Zn3InAlO6 (R3m) / DFT (PBEsol) / unit cell volume (hexagonal axes, 33 atoms): 377.6 Å³
Nb4C3Si (P63/mmc) / PET-OMat-S (machine-learned potential) / unit cell volume: 204.3 Å³ / number of atoms in the cell: 16
HfCuGe (P63/mmc) / r2SCAN+rVV10 / unit cell volume: 94.18 Å³ / number of atoms in the cell: 6 / volume per atom: 15.70 Å³
ZrNb2Cd (P42/mmc) / SevenNet-l3i5 (machine-learned potential) / unit cell volume: 159.6 Å³ / number of formula units Z: 2
Os3Be2Si4 (Fddd) / DFT (r2SCAN) / unit cell volume (Z = 8): 861.1 Å³
In4AlGa3S3Se5 (Pm) / DFT-LDA / unit cell volume: 400.0 Å³ / number of formula units Z: 1 / volume per atom: 25.00 Å³
MgBeSe2 (Cm) / DFT (PBEsol) / unit cell volume: 337.3 Å³ / number of formula units Z: 4 / volume per atom: 21.08 Å³
SnP2S6 (R3) / SCAN / unit cell volume (hexagonal axes, 27 atoms): 635.6 Å³ / volume per atom: 23.54 Å³